First-principles data

r²SCAN+rVV10 gives C2/m SrBi<sub>2</sub>O<sub>4</sub> (100) covered by P-3m1 tantalum hemicarbide (01-11) (remark: this method failed a lab check: work of separation) a work of separation of 1.39 J/m².
r²SCAN+rVV10 predicts that R-3c PrAlO3(0001) on Pmc21 AlGaN2(010) [wurtzite (10-10)] has a work of separation of 1.71 J/m², a shortest distance across of 1.87 Å and an interface dipole of -1.01 eV.
r²SCAN+rVV10 predicts that Pa-3 SrN<sub>2</sub>O<sub>6</sub> (110) covered by Pnnm indium monosulfide (100) has a work of separation of 0.394 J/m², a shortest distance across of 2.31 Å and an interface dipole of 1.11 eV.
r²SCAN+rVV10 gives P-3m1 Ag<sub>2</sub>BaS<sub>2</sub> (0001) covered by Pnma germanium selenide (100) a work of separation of 0.637 J/m², a shortest distance across of 2.70 Å and an interface dipole of -0.294 eV.
r²SCAN+rVV10 predicts that P-4m2 AlGaAs<sub>2</sub> (100) [zincblende (110)] covered by Pn-3m SiC<sub>2</sub>N<sub>4</sub> (110) has a work of separation of 0.850 J/m², a shortest distance across of 1.90 Å and an interface dipole of 1.11 eV.
r²SCAN+rVV10 gives Fm-3m lead sulfide (100) covered by F-43m aluminum antimonide (110) a work of separation of 0.69 J/m² and a shortest distance across of 2.32 Å.
r²SCAN+rVV10 predicts that Pnma strontium hafnate (010) covered by Pbcn FeAl<sub>3</sub>Si<sub>2</sub> (001) (remark: this method failed a lab check: work of separation) has a work of separation of 2.22 J/m².
r²SCAN+rVV10 predicts that P6<sub>3</sub>/mmc InGaO<sub>3</sub> (0001) covered by P6<sub>3</sub>/mmc boron nitride (0001) has a work of separation of 0.208 J/m², a shortest distance across of 2.80 Å and an interface dipole of 1.39 eV.